orthorhombic Ho1 Pt1 in Pnma by DFT (r2SCAN) => energy below which phonons contribute half of the electrical resistivity at 77 K 9.4 meV
Pd9GaSn2 in P4/mmm by DFT (r2SCAN) => interband part of Im ε(ω) at a photon energy of 0.5 eV 28, interband part of Im ε(ω) at a photon energy of 0.75 eV 27, interband part of Im ε(ω) at a photon energy of 1 eV 27, interband part of Im ε(ω) at a photon energy of 1.25 eV 43, interband part of Im ε(ω) at a photon energy of 1.5 eV 52, interband part of Im ε(ω) at a photon energy of 2 eV 35
RbZnInAs2 in C2/m by r2SCAN+rVV10 => electron effective mass me* along the b direction 0.13 m0, electron eff. mass (10° off the (100) normal) 0.28 m0, me* (10° from [001]) 0.57 m0
tetragonal As5 Si1 Zn2 in I-42m by DFT (r2SCAN) => volume per atom 22.6 Å³/atom
tetragonal Nb1 Rh2 Sc1 in P4/mmm by DFT (r2SCAN) => formation energy per atom -0.68 eV/atom
orthorhombic Ag1 Sr1 Zn1 in Pnma by DFT (r2SCAN) => principal component of the electric field gradient at the strontium site 0.74 ×10²¹ V/m², asymmetry parameter of the electric field gradient at Sr 0.25, magnitude of CQ(Sr) 5.45 MHz, position of the highest-frequency peak in the strontium NQR spectrum 0.904 MHz, principal component of the electric field gradient at the silver site 4.25 ×10²¹ V/m², asymmetry parameter of the electric field gradient at Ag 0.03
trigonal Al1 Ba2 Ga1 H2 Sn2 in P3m1 by DFT (r2SCAN) => me* 0.08 m0
monoclinic Cr1 O6 Se1 Sr1 in C2 by GW (G0W0 from r2SCAN) => calculated smallest valence-to-conduction band separation at the same k-point 2.36 eV, calculated electronic band gap Eg with SOC included 2.35 eV, quasiparticle residue at the top of the valence band 0.70, CBM quasiparticle weight Z 0.69
ScMg2CSb in P4/mmm by DFT (r2SCAN) => ε1 at 633 nm 13, dielectric loss factor ε″ at 633 nm wavelength 16
orthorhombic F1 H1 Li1 in Fmmm by r2SCAN+rVV10 => Bader volume averaged over Li sites 2.9 Å^3, Bader volume averaged over H sites 7.5 Å^3, Bader volume averaged over F sites 14.6 Å^3
tetragonal Li2 O4 Pb1 Sr1 in I-42m by DFT (r2SCAN) => formation energy per atom -1.95 eV/atom
monoclinic O5 Pb3 Ti1 in P21, Li-for-Pb substitution by r2SCAN, against HSE06's band edges => acceptor transition level relative to the valence band maximum 0.51 eV, deepest defect level measured from the nearest band edge 0.51 eV, defect PL peak position 2.25 eV, classical capture barrier height in the configuration coordinate diagram 1.61 eV
Li2CoSi3 in P63/mmc, spin-orbit: if heavy by linear response in r2SCAN => electron-phonon coupling constant λ 0.39
wurtz-stannite CCdTS, Cd monovacancy, Δμ at the growth limit of lowest defect ΔHf by r2SCAN with HSE06 band edges (remark: further charges may be stable) => energy of defect formation with the Fermi level at the gap centre 1.47 eV
tetragonal Al4 Mg1 Pt3 Sr2 in P-4m2 by DFT (r2SCAN) => ħω_p 4.63 eV, rms electron group velocity at EF 5.41 ×10⁵ m/s, resistivity–mean free path product (ρλ) 12.9 ×10⁻¹⁶ Ω m², min. plasma freq. 3.06 eV, ħω_p (max) 5.24 eV, product of resistivity and electron mean free path along the most favourable axis 9.99 ×10⁻¹⁶ Ω m²
cubic calcium indate (CaIn2O4) in Fd-3m, temp. 600 K by DFT (r2SCAN) => phonon frequency at which cumulative κ_lat reaches 50% of the total 50 cm⁻¹, phonon frequency at which cumulative κ_lat reaches 90% of the total 136 cm⁻¹
tetragonal In1 P1 S4 in I-4 by DFT (r2SCAN) => vibrational free energy F_vib at T = 50 K 46 meV/atom, vibrational free energy F_vib at T = 100 K 42 meV/atom, vibrational free energy F_vib at T = 200 K 26 meV/atom, vibrational free energy F_vib at T = 298 K 1 meV/atom, vibrational free energy F_vib at T = 600 K -117 meV/atom, vibrational free energy F_vib at T = 1000 K -331 meV/atom
tetragonal Ir4 Mo1 Ti5 in P4/mmm by DFT (r2SCAN) => Fermi-level density of states g(EF) in the presence of SOC 0.84 per eV per atom
monoclinic B2 Be1 Na2 O5 in C2/c, H interstitial, Δμ at the growth limit of lowest defect ΔHf by r2SCAN with HSE06 band edges => energy of defect formation with the Fermi level at the gap centre 1.65 eV
cubic Cl6 Gd1 K2 Na1 in Fm-3m by r2SCAN+SOC => orbital moment of Gd for a-axis magnetisation 0.013 μ_B
defect chalcopyrite ZnGa2Te4 in I-4 by PBEsol, with HSE06's band energies => μ(m*_DOS/m0)^(3/2) for holes 57 cm² V⁻¹ s⁻¹, ab-plane hole mobility μh for tetragonal, trigonal or hexagonal symmetry 150 cm² V⁻¹ s⁻¹
orthorhombic Al1 Fe1 O5 Sr2 in Cmc21 by hybrid DFT (HSE06) => maximum absolute local magnetic moment on Fe (atomic-sphere integration) 3.84 μ_B, maximum absolute local magnetic moment on O (atomic-sphere integration) 0.22 μ_B
Ba2MgSbAs in Cmc21 by HSE06+SOC => ratio of electrical conductivity to relaxation time at 600 K without doping 2e-05 ×10¹⁸ per Ω m s, ratio of electrical conductivity to relaxation time at 900 K without doping 0.0022 ×10¹⁸ per Ω m s
monoclinic P7 Sn1 in P21/c by DFT (r2SCAN) => atomization energy per atom 3.37 eV/atom, D_calc 3.14 g/cc, ΔEf with SOC 0.001 eV/atom